compound & space group & functional & G₀W₀ onset energy for fast impact ionization by hot electrons [eV] & G_0W_0 lifetime τ$_{e}$ at E − E$_{CBM}$ = 15 eV [fs] & calculated G₀W₀ bandgap E$_{g}$ entering the impact ionisation rates [eV] \\
\hline
tetragonal Sn$_{2}$CdHgCs$_{4}$ & P4$_{2}$/m, no. 84 & G0W0@r2SCAN & 2.3 & 0.48 & 1.15 \\